{"compound": "Mg2Zn2STe3", "space_group": "Pmm2", "method": "SCAN", "remark": "doubtful: it includes the strain energy of another functional's geometry", "mixing enthalpy with respect to Pmm2 Mg4STe3 and Pmm2 Zn4STe3 [meV per atom]": 18.67}
{"compound": "Y2NiIn2Sn4", "space_group": "Cmmm", "method": "DFT-r2SCAN", "⟨V_Bader⟩(Y) [Å3]": 17.3, "⟨V_Bader⟩(Ni) [Å3]": 15.4, "⟨V_Bader⟩(In) [Å3]": 24.0, "⟨V_Bader⟩(Sn) [Å3]": 29.8}
{"compound": "W2TiO6", "space_group": "P-6m2", "method": "DFT-HSE06", "remark": "doubtful: it includes the strain energy of another functional's geometry", "formation energy [eV/atom]": -2.10}
{"compound": "Ge2Sb2Se5", "space_group": "P-3m1", "method": "r2SCAN+SOC", "remark": "The undoped crystal's own electrons and holes change the coefficient by 10 μV/K or more up to 10¹⁸ per cm³ at 600 K and up to 10¹⁹ at 900 K, and the second set's often at heavier doping and lower temperature too. Those values hang on the gap, and on giving electrons and holes the same relaxation time. r2SCAN usually makes a gap too narrow. HSE06 gives these bands a gap of 0.38 eV", "intrinsic thermopower at 900 K with a scattering rate proportional to the density of states [uV/K]": -27}
{"compound": "RbPSe3", "space_group": "P3121", "method": "r2SCAN+rVV10", "EFG tensor eigenvalue V_zz for Rb [×10²¹ V/m²]": 1.46, "EFG asymmetry parameter η at the Rb site": 0.73, "Rb NQCC (absolute value) [MHz]": 4.73, "highest Rb NQR frequency [MHz]": 2.56, "EFG tensor eigenvalue V_zz for P [×10²¹ V/m²]": 3.29, "EFG asymmetry parameter η at the P site": 0.55}
{"compound": "Fr2Tl3Pb", "space_group": "C2/c", "method": "DFT-r2SCAN", "⟨V_Bader⟩(Fr) [Å3]": 50.4, "⟨V_Bader⟩(Tl) [Å3]": 43.1, "⟨V_Bader⟩(Pb) [Å3]": 44.7}
{"compound": "La3GaO6", "space_group": "Cmc21", "system": "interstitial H", "method": "DD-RSH-CAM", "(+/-) charge transition level above the VBM [eV]": 4.68, "(+/-) charge transition level below the CBM [eV]": 2.06}
{"compound": "YPS4", "space_group": "I41/acd", "system": "chromium-on-yttrium substitution, site 8a at 0 0.25 0.38", "method": "r2SCAN with HSE06 band edges", "remark": "further charges may be stable", "(-/2-) charge transition level above the VBM [eV]": 3.12, "(-/2-) charge transition level below the CBM [eV]": 0.08, "(2-/3-) charge transition level above the VBM [eV]": 3.12, "(2-/3-) charge transition level below the CBM [eV]": 0.08}
{"compound": "VPt2Al4", "space_group": "R-3m", "method": "DFT-r2SCAN", "K_0 [GPa]": 159}
{"compound": "MgAgAl3", "space_group": "P21/m", "method": "DFT-r2SCAN", "formation energy [eV/atom]": -0.01}
{"compound": "P4/nmm LaOBr(001) on Fm-3m Au(100)", "method": "r2SCAN+rVV10", "remark": "an idealized interface; this method failed its lab check", "clamped-ion inverse interface capacitance [m²/F]": 2.6, "EOT adder in the frozen-ion approximation [Å]": 0.9}
{"compound": "Rh2(SO4)3", "space_group": "R-3", "method": "DFT-r2SCAN", "average net Bader charge per Rh atom [e]": 1.59, "average net Bader charge per S atom [e]": 4.08, "average net Bader charge per O atom [e]": -1.29}
{"compound": "IrBiP", "space_group": "P21/c", "method": "r2SCAN+SOC", "remark": "The undoped crystal's own electrons and holes change the coefficient by 10 μV/K or more up to 10¹⁸ per cm³ at 300 K, up to 10¹⁹ at 600 K and up to 10²⁰ at 900 K, and the second set's often at heavier doping and lower temperature too. Those values, of which some even have their sign reversed, hang on the gap, and on giving electrons and holes the same relaxation time. r2SCAN usually makes a gap too narrow. HSE06 gives these bands a gap of 0.44 eV", "thermopower S (undoped, best-conducting direction, 300 K) [uV/K]": 196, "thermopower S (undoped, best-conducting direction, 600 K) [uV/K]": 130, "thermopower S (undoped, best-conducting direction, 900 K) [uV/K]": 94, "300 K undoped thermopower along the axis of second-highest σ [uV/K]": -105, "600 K undoped thermopower along the axis of second-highest σ [uV/K]": -107, "900 K undoped thermopower along the axis of second-highest σ [uV/K]": -115}
{"compound": "CoP2O7", "space_group": "P-1", "method": "r2SCAN+U", "Pugh's ratio B/G": 1.56, "longitudinal sound velocity [km s⁻¹]": 6.61, "shear wave velocity [km s⁻¹]": 3.89, "mean acoustic wave velocity [km s⁻¹]": 4.31, "Debye temperature T_D [K]": 571, "minimum lattice thermal conductivity κ_min [W/m-K]": 1.6}
{"compound": "Hf2NbAs", "space_group": "P4/mmm", "method": "DFT-HSE06", "calculated energy band gap [eV]": 0.00}
{"compound": "HgS2O7", "space_group": "P21/c", "method": "DFT-r2SCAN", "frequency of the highest phonon mode [cm⁻¹]": 1319, "maximum ω_LO(Γ) [cm⁻¹]": 1319, "mean phonon frequency [cm⁻¹]": 489, "Debye temperature from the mean lattice vibrational frequency [K]": 939, "largest gap in the phonon spectrum [cm⁻¹]": 207, "zero-point energy correction [meV per atom]": 91.0}
{"compound": "Hf2B3", "space_group": "Cmcm", "method": "DFT-r2SCAN", "K_0 [GPa]": 231}
{"compound": "RbAg3Br4", "space_group": "I-42m", "method": "DFT-HSE06", "calculated E_g^dir [eV]": 2.30, "calculated band gap with SOC [eV]": 1.94}
{"compound": "CrGa4", "space_group": "Im-3m", "system": "free carriers (electrons)", "method": "HSE06+SOC", "peak τ-scaled power factor σS²/τ at 300 K [×10¹⁰ W/(m K² s)]": 4.4, "peak τ-scaled power factor σS²/τ at 600 K [×10¹⁰ W/(m K² s)]": 12, "peak τ-scaled power factor σS²/τ at 900 K [×10¹⁰ W/(m K² s)]": 23}
{"compound": "Cs2TaOCl5", "space_group": "I4mm", "method": "r2SCAN+D3(BJ)", "wavenumber of the lowest-lying optical phonon at the Brillouin zone centre (negative if imaginary) [cm⁻¹]": 22.14, "relative permittivity ε_r (electronic contribution, averaged over directions)": 2.824, "polarization-averaged long-wavelength refractive index": 1.680, "birefringence n_∥ − n_⊥ relative to the optic axis": -0.050}
{"compound": "Na2CeBr6", "space_group": "R-3", "method": "r2SCAN+rVV10", "energy above the hull (EAH) [meV per atom]": 1, "cohesive energy [eV/atom]": 3.50, "ρ [g cm⁻³]": 3.88}
{"compound": "β-GaO(OH)", "method": "DFT-r2SCAN", "electron effective mass m* [mₑ]": 0.32}
{"compound": "Sc4Mg5", "space_group": "I4/mmm", "method": "DFT-r2SCAN", "site magnetic moment (max.) [μB]": 0.37, "spontaneous magnetization [T]": 0.00, "modulus of the electron spin polarization P(E_F) [%]": 0.00, "magnetic energy difference ΔE = E_other − E_FM (lowest-energy other order) [meV per magnetic atom]": -14}
{"compound": "cubic Co3O4(110)/cubic InP(110) interface", "method": "r2SCAN+rVV10 with HSE06 band edges", "valence band discontinuity ΔE_v (positive if higher in Co3O4) [eV]": -0.665, "conduction band discontinuity ΔE_c (positive if higher in Co3O4) [eV]": 1.15}
{"compound": "Mg2SBr2", "space_group": "R-3m", "method": "r2SCAN+rVV10", "average net Bader charge per Mg atom [e]": 1.71, "average net Bader charge per S atom [e]": -1.72, "average net Bader charge per Br atom [e]": -0.85}
{"compound": "TiRh4Zn2Mg", "space_group": "P4/mmm", "method": "DFT-r2SCAN", "atomic volume [Å³ per atom]": 13.9}
{"compound": "CsPaP2", "space_group": "R-3m", "method": "r2SCAN+rVV10", "closest Pa–P contact distance [Å]": 2.77, "closest Cs–P contact distance [Å]": 3.62}
{"compound": "Mo2SnC", "space_group": "R3m", "method": "DFT-r2SCAN", "formation energy [eV/atom]": 0.04}
{"compound": "PdSeO3", "space_group": "C2/m", "system": "fluorine-on-oxygen substitution, site 8j at 0.22 0.31 0.71", "method": "r2SCAN+rVV10 with HSE06 band edges", "emission FWHM at 300 K for hole capture in charge state 0 [eV]": 0.44}
{"compound": "Ru3Al2Si3", "space_group": "P-1", "method": "r2SCAN+SOC", "remark": "The undoped crystal's own electrons and holes change the coefficient by 10 μV/K or more up to 10¹⁸ per cm³ at 300 K, up to 10¹⁹ at 600 K and up to 10²⁰ at 900 K, and the second set's often at heavier doping and lower temperature too. Those values hang on the gap, and on giving electrons and holes the same relaxation time. HSE06 gives these bands a gap of 0.60 eV", "smallest principal value of intrinsic σ/τ at 300 K [×10¹⁸ per Ω m s]": 0.014, "smallest principal value of intrinsic σ/τ at 600 K [×10¹⁸ per Ω m s]": 0.37, "smallest principal value of intrinsic σ/τ at 900 K [×10¹⁸ per Ω m s]": 1.6}
{"compound": "GdCo2SiP", "space_group": "I4mm", "method": "DFT-r2SCAN", "gadolinium site moment [μB]": 7.02, "cobalt site moment [μB]": 0.71, "silicon site moment [μB]": -0.03}
{"compound": "SrMg3In9", "space_group": "C2/m", "method": "DFT-r2SCAN", "EFG tensor eigenvalue V_zz for Sr [×10²¹ V/m²]": 0.79, "EFG asymmetry parameter η at the Sr site": 0.17, "Sr NQCC (absolute value) [MHz]": 5.84, "highest Sr NQR frequency [MHz]": 0.971}